Within r²SCAN, Ir₃Mg₃Si₈ (F4̄3m) (remark: metallic, and in good metals electrons carry most of the heat) is found to have a K/G of 2.28, a longitudinal sound velocity vL of 5.86 km/s, a shear sound velocity of 3.08 km/s, an average sound velocity of 3.45 km/s, a Debye temperature θD of 406 K and a κph,min of 1.0 W/(m K).

Within r²SCAN, MgVRhIr (F-43m) is found to have a ⟨q_Bader⟩(Mg) of 1.61 e, a ⟨q_Bader⟩(V) of 1.26 e, a ⟨q_Bader⟩(Rh) of -1.09 e and a ⟨q_Bader⟩(Ir) of -1.78 e.

Sn2TeSe3 (Pm) was studied in r2SCAN+rVV10, where its elastic constant C44 equals 36.0 GPa, its elastic constant C55 equals 8.6 GPa, its elastic constant C66 equals 8.5 GPa, its elastic constant C15 equals -0.2 GPa, its elastic constant C25 equals 0.9 GPa and its elastic constant C35 equals -1.7 GPa.

Within rVV10, Ga₃InSe₄I₄ (P1) is found to have an electron effective mass m* of 0.20 m_e.

Within r2SCAN+rVV10 with HSE06 band edges, H at an interstitial site in Hg₂P₂Se₆ (C2/c) (growth conditions giving the lowest defect formation energy) is found to have a formation energy at the VBM for charge state +1 of 0.21 eV and a formation energy at the VBM for charge state -1 of 2.78 eV.

GaZnPdRu (Pmmm) was studied in r²SCAN, where its closest Pd–Zn contact distance equals 2.59 Å and its closest Ru–Ga contact distance equals 2.59 Å.

Within r²SCAN, Ru₂Nb₃Ta (Amm2) is found to have a V/N of 17 Å³/atom.

Y3Pd8Au (R3m) was studied in r²SCAN, where its PDOS(EF) of yttrium 4d orbitals per eV per atom of Y equals 0.38, its PDOS(EF) of palladium 4d orbitals per eV per atom of Pd equals 0.42 and its PDOS(EF) of gold 5d orbitals per eV per atom of Au equals 0.035.